formula  space group  functional  result
AuZrBr6  P-1  rVV10  unit cell volume (Z = 1) 238.9 Å³
NaBiF6  R-3  r2SCAN+rVV10  unit cell volume (hexagonal axes, Z = 3) 353.3 Å³
aluminium  Fm-3m  EAM (force field)  unit cell volume (4 atoms) 65.55 Å³; volume per atom 16.39 Å³
Al2GaInSb4  P-42m  PET-OMat-S+D3(BJ) (machine-learned potential)  unit cell volume 243.5 Å³; number of formula units Z 1; volume per atom 30.44 Å³
Eu4O3Br2  P-3m1  PBE  unit cell volume (Z = 1) 200.9 Å³
BaCs4As2  C2/c  PBE  unit cell volume (28 atoms) 1425 Å³; volume per atom 50.90 Å³
Cu7Sb  Fm-3m  r2SCAN  unit cell volume 411.9 Å³; number of atoms in the cell 32; volume per atom 12.87 Å³
Co4Mn3CaO12  Im-3  PBE+U  unit cell volume 394.8 Å³; number of formula units Z 2; volume per atom 9.870 Å³
Zn5Pt4Co  P4/m  r2SCAN  unit cell volume 137.5 Å³; number of atoms in the cell 10
CaCdSe2  P4/mmm  MACE-MPA-0 (machine-learned potential)  unit cell volume 101.8 Å³; number of atoms in the cell 4; volume per atom 25.45 Å³
V2Pd3Pt3  Fmmm  OFR2  unit cell volume (Z = 4) 460.7 Å³
SnLa2N  Cccm  r2SCAN+rVV10  unit cell volume (Z = 4) 456.8 Å³